Computed values

1. Mn$_2$Ge (space group P6$_3$/mmc), -0.5% (0001) biaxial strain: HSE06 (remark: doubtful) lowest q = 0 optical phonon frequency ν$_{opt}$ (minus sign if imaginary) 78.49 cm^-1
2. Sr4Zr3O10 (space group I4/mmm), +3% uniaxial strain along [100]: PBEsol cell volume per atom 14.9 Å³ per atom
3. CaMg$_2$As$_2$ (0001)/Rb$_2$PbCl$_6$ (111) interface: r2SCAN+rVV10 interfacial work of separation 1.30 J m-2, shortest distance across the interface 2.28 angstrom, interface dipole potential step ΔV -3.05 eV
4. WS$_2$ (0001)/AlN (0001)A interface: r2SCAN+rVV10 interfacial work of separation 0.73 J m-2, shortest distance across the interface 2.58 angstrom, interface dipole potential step ΔV 0.27 eV
5. Ba$_2$Ca$_3$Pd$_2$ (space group C2/m): r2SCAN Fermi-level DOS projected onto Ba 5d orbitals (per eV per Ba atom) 0.80, Fermi-level DOS projected onto Ca 3d orbitals (per eV per Ca atom) 0.30, Fermi-level DOS projected onto Pd 4d orbitals (per eV per Pd atom) 0.064
6. Cr2VTe6 (space group C2/m): r2SCAN+rVV10 Bader partial charge averaged over Cr sites 0.93 e, Bader partial charge averaged over V sites 1.16 e, Bader partial charge averaged over Te sites -0.50 e
7. Y$_5$PdSb$_2$ (space group Pnma): r2SCAN+rVV10 total m$_s$ (with SOC) 1.25 μB per formula unit
8. Ho (10$\bar{1}$0)/TiAlN$_2$ (001) [rock salt (100)] interface: r2SCAN+rVV10 interfacial work of separation 2.29 J m-2, shortest distance across the interface 2.49 angstrom, work function of Ho minus that of TiAlN$_2$ 1.82 eV
9. CuFe$_2$(AsO$_4$)$_2$(OH)$_2$ (space group P$\bar{1}$): r2SCAN+U bulk modulus K 71 GPa
10. NaFe$_2$(SO$_3$)$_2$(OH)·H$_2$O (space group P$\bar{1}$): r2SCAN+U+rVV10 electron band mass 5.20 m_0
11. CoCrGeO$_6$ (space group P4$_2$nm): r2SCAN+U intraband plasma frequency 0.52 eV, Fermi velocity v$_F$ (rms) 1.22 ×10⁵ m/s, figure of merit ρ$_{0λ}$ 234 ×10⁻¹⁶ Ω m², lowest Drude plasma frequency 0.34 eV, plasma frequency along the direction where it is highest 0.59 eV, resistivity × MFP along the best axis 182 ×10⁻¹⁶ Ω m²
12. In5GaAl2O12 (space group P1), +3% biaxial strain in the (100) plane: r2SCAN lattice parameter along the a axis 5.920 angstrom, b 6.302 angstrom, c-axis lattice parameter 6.332 angstrom, calculated density 6.260 g cm⁻³, mean nearest-neighbour distance 1.974 angstrom, shortest O–neighbor distance in the first coordination shell 1.875 angstrom
13. a-Ge$_{13}$As$_{38}$Te$_{49}$ (at.%): r2SCAN+D3 (remark: a learned potential made the glass) energy of formation (E$_{form}$) 0.088 eV/atom
14. Na$_4$Mn$_3$SiO$_7$ (space group P3): r2SCAN+U magnetisation with non-collinear order allowed 0.00 T, net magnetization per magnetic atom after relaxation of the spin directions 0.00 μB
15. K$_3$Fe$_2$Se$_4$ (space group Pnma): r2SCAN+rVV10 bulk modulus K 25 GPa
16. Sr$_2$ZnFeO$_6$ (space group Fm$\bar{3}$m): r2SCAN+U modulus of rigidity 67.8 GPa, elastic modulus (E) 175 GPa, transverse contraction ratio 0.29, calculated density 5.61 g cm⁻³, modulus of hydrostatic compression 138 GPa, universal elastic anisotropy index 0.03
17. C15 LuIr$_2$: r2SCAN unscreened free-electron (Drude) plasma energy 2.85 eV, energy of the lowest-lying plasmon 15.72 eV, LSPR quality factor −ε′/ε″ (λ = 633 nm) 0.05, percentage of solar radiation absorbed by an opaque slab 34 %, luminous transmittance of a 10 nm thick film 12 %, mean imaginary dielectric constant ε₂ due to interband transitions at wavelengths of 800 to 2500 nm 62
18. LaGdO2I2 (space group P4mm): r2SCAN+rVV10 average gadolinium spin moment with its induced spin polarisation included 7 μB
19. diamond cubic Si, nearest-neighbor As$_{\mathrm{Si}}$–F$_{\mathrm{i}}$ pair: HSE06 binding energy E$_b$ (positive if bound) for As$_{\mathrm{Si}}^{+}$ + F$_{\mathrm{i}}^{+}$ ⇌ (As$_{\mathrm{Si}}$-F$_{\mathrm{i}}$)$^{2+}$ -0.33 eV, binding energy E$_b$ (positive if bound) for As$_{\mathrm{Si}}^{+}$ + F$_{\mathrm{i}}^{-}$ ⇌ (As$_{\mathrm{Si}}$-F$_{\mathrm{i}}$)$^{0}$ 0.76 eV
20. Hf$_2$Sb (space group I4/mmm): rMS-RPBEl heat of formation -0.45 eV/atom
21. tetragonal NaAlH$_4$: GW (G0W0@r2SCAN) calculated energy gap 7.49 eV
22. MnPd$_{14}$Cu (space group P4/mmm): r2SCAN calculated energy gap 0.00 eV
23. Zr6Ru5Pt (space group Immm): r2SCAN position of the reflectivity dip 520 nm, reflectivity at the dip wavelength 45 %
24. Sr$_2$FeN$_2$ (space group C2/m): r2SCAN heat of formation -0.74 eV/atom